First-principles data

At the PET-OMat-S (machine-learned potential) level, AlAg₇ (I4/mmm, no. 139) shows a unit cell volume of 279.4 Å³ and a number of formula units Z of 2.
At the SevenNet-l3i5+D3(BJ) (machine-learned potential) level, orthorhombic lanthanum dititanate (Cmc2₁, no. 36) shows a unit-cell volume (44 atoms) of 556.8 Å³.